DFT results

Within DFT-r2SCAN, intermetallic NbFeCo (Imma, No. 74) is found to have a bulk modulus B of 182 GPa.

C14H18N4O4S2 (P-1, No. 2) was studied in r2SCAN+rVV10, where its density of states effective mass for electrons equals 8.0 m₀, its effective DOS N_c (T = 300 K) equals 5.6e+20 cm^-3, its energy difference between the first and second conduction bands equals 0.65 eV, its m_h* equals 26 m₀, its effective hole mass for density of states calculations equals 14 m₀ and its effective density of states for holes at room temperature equals 1.3e+21 cm^-3.